First-principles data

[SCAN+rVV10] karrooite (MgTi2O5) in Cmcm, W substituting for Mg, 1 in 6: total magnetization of the cell = 3.998 μ_B
[r2SCAN+D3(BJ)-ATM] chalcocyanite (CuSO4), Cu_i^{×}, 48-atom cell (remark: not the ground state): total magnetization of the cell = 7 μ_B, highest spin magnetic moment among all atomic sites = 0.667 μ_B
[r2SCAN+D3(BJ)] Mg2CdZn4O7 in R3m, neutral Zn vacancy (site 3 of 4), 42-atom cell: total magnetization of the cell = 2 μ_B, highest spin magnetic moment among all atomic sites = 0.354 μ_B
[DFT (PBEsol)] tetragonal FrMnSb in P4/nmm, P_Sb, 1 in 8: total magnetization of the cell = 0.000 μ_B, highest spin magnetic moment among all atomic sites = 3.822 μ_B
[DFT (r2SCAN)] zinc-blende CdS in F-43m, Ir substituting for Cd, 1 in 16: total magnetization of the cell = 3 μ_B, highest spin magnetic moment among all atomic sites = 1.589 μ_B
[DFT (r2SCAN)] tetragonal Co3Pd in P4/mmm, B_i^{×}, 32-atom cell (remark: doubtful): total magnetization of the cell = 47.26 μ_B
[DFT (PBEsol)] orthorhombic FeVO4 in Imma, Cl_O (next to 1 V), 1 in 16 (remark: doubtful): total magnetization of the cell = 0.498 μ_B, highest spin magnetic moment among all atomic sites = 3.573 μ_B
[r2SCAN+rVV10] rhombohedral Ga2Al5N7 in R3m, C_N (site 1 of 7), 14.3% C (remark: doubtful): total magnetization of the cell = 0.235 μ_B, highest spin magnetic moment among all atomic sites = 0.122 μ_B
[DFT (r2SCAN)] RhCoNiAl in I-4m2, neutral Ni-on-Al antisite, 32-atom cell (remark: doubtful): total magnetization of the cell = 24.15 μ_B
[mBJ] monoclinic SiO2 in C2/m, Li_Si (site 1 of 2), 1 in 12: total magnetization of the cell = 1 μ_B, highest spin magnetic moment among all atomic sites = 0.456 μ_B